DFT results

With r2SCAN meta-GGA, we obtain for ScSnF7 (space group Imma, #74) a net magnetic moment of 0.00 μB/formula unit. Calculations on Ho2CrO2S4 (space group P21/c, #14) with r2SCAN+rVV10 (remark: 4f moments left out; the magnetic order is undecided) yield a net magnetisation per formula unit of 2.54 μ_B. With DFT (PBEsol), we obtain for ZrV2S4 (space group Cm) (remark: another spin order may be lower) a total magnetic moment per formula unit of 0.6 μB. Calculations on CsScMnBr6 (space group P312) with DD-r2SCANH (remark: another spin order may be lower) yield a total magnetic moment of 5.00 μB/formula unit. Calculations on LiCuCoF6 (space group Cmmm, #65) with r2SCAN+U yield a magnetic moment of 0.00 μB per formula unit. With r2SCAN meta-GGA, we obtain for Sn7Ge16RuO48 (space group P1, #1) (remark: the magnetic order is undecided) a magnetic moment of 2.00 μB/formula unit. Calculations on RhCo2Al3 (space group P4/mmm, #123) with HSEsol (remark: other calculations of this phase find no net moment) yield a net magnetic moment of 1.08 μB per formula unit. Calculations on Na2CO3 (space group Pmmn, #59) with DFT (PBE) yield a M_tot of 0.00 μB per formula unit.